| Crystal | Space group | Method | Minimum optical phonon frequency ω_min at the Γ point (imaginary modes negative) [cm^-1] |
|---|---|---|---|
| tetragonal Ag2HgGeTe4 | I-42m, tetragonal | PET-OMat-S (machine-learned potential) | 23.89 |